Computed values

| formula | space group | functional | volume of the conventional unit cell (hexagonal axes, Z = 3) [Å³] |
|---|---|---|---|
| rhombohedral NiPd6Sb2 | #166 | DFT (r2SCAN) | 443.3 |